First-principles data

When Ga7S10 (R32, No. 155) is calculated with r2SCAN, the mean phonon frequency (Ga) is 179 cm-1 and the mean phonon frequency (S) is 261 cm-1.
We ran r²SCAN+U on NiCoF4 (Cmmm) and found that its mean phonon frequency (Ni) is 234 cm-1, its mean phonon frequency (Co) is 225 cm-1 and its mean phonon frequency (F) is 306 cm-1.
We ran r2SCAN on Au5Sn (R32) and found that its mean phonon frequency (Au) is 67 cm-1 and its mean phonon frequency (Sn) is 94 cm-1.
We ran r²SCAN+U on NiZnLa2O6 (R-3, No. 148) and found that its mean phonon frequency (La) is 129 cm-1, its mean phonon frequency (Zn) is 207 cm-1, its mean phonon frequency (Ni) is 361 cm-1 and its mean phonon frequency (O) is 391 cm-1.
We ran r2SCAN on Al2SrS4 (Fddd, No. 70) and found that its mean phonon frequency (Sr) is 102 cm-1, its mean phonon frequency (Al) is 334 cm-1 and its mean phonon frequency (S) is 248 cm-1.
When Ag3Mg4F12 (Im-3) is calculated with r2SCAN, the mean phonon frequency is 258 cm-1, the Debye temperature of the mean phonon frequency is 494 K, the widest phonon gap is 0 cm-1, the zero point energy is 47.9 meV/atom and the isochoric specific heat at 298 K is 0.629 J/(g K).
When VScO3 (Pnma, No. 62) is calculated with r²SCAN+U, the mean phonon frequency (Sc) is 257 cm-1, the mean phonon frequency (V) is 308 cm-1 and the mean phonon frequency (O) is 437 cm-1.
We ran r²SCAN+rVV10 on Sb3AsS6 (P21/m) and found that its mean phonon frequency (Sb) is 104 cm-1, its mean phonon frequency (As) is 132 cm-1 and its mean phonon frequency (S) is 207 cm-1.
When RuGdO4 (C2/c, No. 15) is calculated with r2SCAN, the mean phonon frequency (Gd) is 131 cm-1, the mean phonon frequency (Ru) is 256 cm-1 and the mean phonon frequency (O) is 430 cm-1.
When Zr2Sc (Cmcm, No. 63) is calculated with r2SCAN, the mean phonon frequency (Sc) is 174 cm-1 and the mean phonon frequency (Zr) is 133 cm-1.
When MnBiSe2Br (Pnma, No. 62) is calculated with r²SCAN+rVV10, the mean phonon frequency (Bi) is 76 cm-1, the mean phonon frequency (Mn) is 131 cm-1, the mean phonon frequency (Se) is 139 cm-1 and the mean phonon frequency (Br) is 96 cm-1.
When HfGeSe (P4/nmm) is calculated with r2SCAN, the mean phonon frequency is 158 cm-1, the Debye temperature of the mean phonon frequency is 304 K, the widest phonon gap is 0 cm-1, the zero point energy is 29.4 meV/atom and the isochoric specific heat at 298 K is 0.215 J/(g K).
We ran r2SCAN on Ga2NiEr (Cmcm, No. 63) and found that its mean phonon frequency (Er) is 104 cm-1, its mean phonon frequency (Ni) is 178 cm-1 and its mean phonon frequency (Ga) is 158 cm-1.
When GdK3As2S8 (C2/c, No. 15) is calculated with r²SCAN+rVV10, the mean phonon frequency (K) is 100 cm-1, the mean phonon frequency (Gd) is 100 cm-1, the mean phonon frequency (As) is 227 cm-1 and the mean phonon frequency (S) is 223 cm-1.
When VTaBa2O6 (I4/mmm, No. 139) is calculated with r²SCAN+U, the mean phonon frequency (Ba) is 117 cm-1, the mean phonon frequency (Ta) is 182 cm-1, the mean phonon frequency (V) is 284 cm-1 and the mean phonon frequency (O) is 407 cm-1.
We ran r2SCAN on TaLa6O12 (R-3, No. 148) and found that its mean phonon frequency is 260 cm-1, its Debye temperature of the mean phonon frequency is 499 K, its widest phonon gap is 157 cm-1, its zero point energy is 48.3 meV/atom and its isochoric specific heat at 298 K is 0.337 J/(g K).
When YInSeS (R3m) is calculated with r²SCAN+rVV10, the mean phonon frequency (Y) is 141 cm-1, the mean phonon frequency (In) is 52 cm-1, the mean phonon frequency (Se) is 124 cm-1 and the mean phonon frequency (S) is 213 cm-1.
When θ-Al2Cu is calculated with r2SCAN, the mean phonon frequency (Cu) is 178 cm-1 and the mean phonon frequency (Al) is 227 cm-1.
We ran r²SCAN+U on Mo2NiBaO8 (R-3, No. 148) and found that its mean phonon frequency (Ba) is 72 cm-1, its mean phonon frequency (Ni) is 212 cm-1, its mean phonon frequency (Mo) is 290 cm-1 and its mean phonon frequency (O) is 437 cm-1.
When Zn3Sb2 (C2/m, No. 12) is calculated with r²SCAN+rVV10, the mean phonon frequency (Zn) is 124 cm-1 and the mean phonon frequency (Sb) is 118 cm-1.
We ran r2SCAN on MoSi2-type ZnTi2 and found that its mean phonon frequency (Ti) is 209 cm-1 and its mean phonon frequency (Zn) is 142 cm-1.
We ran r2SCAN on SnZnBa (P6_3/mmc, No. 194) and found that its mean phonon frequency (Ba) is 74 cm-1, its mean phonon frequency (Zn) is 121 cm-1 and its mean phonon frequency (Sn) is 101 cm-1.
We ran r2SCAN on RuHoBa2O6 (Fm-3m, No. 225) and found that its mean phonon frequency (Ba) is 97 cm-1, its mean phonon frequency (Ho) is 151 cm-1, its mean phonon frequency (Ru) is 272 cm-1 and its mean phonon frequency (O) is 381 cm-1.
When TiPdF6 (R-3, No. 148) is calculated with r2SCAN, the mean phonon frequency (Pd) is 159 cm-1, the mean phonon frequency (Ti) is 357 cm-1 and the mean phonon frequency (F) is 296 cm-1.
When Al3CuSe5 (P1, No. 1) is calculated with r2SCAN, the mean phonon frequency (Cu) is 113 cm-1, the mean phonon frequency (Al) is 308 cm-1 and the mean phonon frequency (Se) is 152 cm-1.
We ran r²SCAN+rVV10 on Mg2SeBr2 (R-3m, No. 166) and found that its mean phonon frequency (Mg) is 215 cm-1, its mean phonon frequency (Se) is 138 cm-1 and its mean phonon frequency (Br) is 111 cm-1.
When CaSbAsO6 (P-31c, No. 163) is calculated with r2SCAN, the mean phonon frequency (Ca) is 205 cm-1, the mean phonon frequency (Sb) is 243 cm-1, the mean phonon frequency (As) is 314 cm-1 and the mean phonon frequency (O) is 490 cm-1.
When MnAlSi (I4mm) is calculated with r2SCAN, the mean phonon frequency (Mn) is 288 cm-1, the mean phonon frequency (Al) is 337 cm-1 and the mean phonon frequency (Si) is 337 cm-1.
We ran r²SCAN+rVV10 on CrAsSe3 (Pnma, No. 62) and found that its mean phonon frequency (Cr) is 227 cm-1, its mean phonon frequency (As) is 143 cm-1 and its mean phonon frequency (Se) is 149 cm-1.
When Ge2TeSe (Pmc2_1, No. 26) is calculated with r²SCAN+rVV10, the mean phonon frequency (Ge) is 113 cm-1, the mean phonon frequency (Te) is 98 cm-1 and the mean phonon frequency (Se) is 116 cm-1.
We ran r²SCAN+rVV10 on SrSe2F10 (C2/c, No. 15) and found that its mean phonon frequency (Sr) is 112 cm-1, its mean phonon frequency (Se) is 264 cm-1 and its mean phonon frequency (F) is 303 cm-1.
When Ga2TeSeS (Cc) is calculated with r²SCAN+rVV10, the mean phonon frequency (Ga) is 172 cm-1, the mean phonon frequency (Te) is 115 cm-1, the mean phonon frequency (Se) is 135 cm-1 and the mean phonon frequency (S) is 250 cm-1.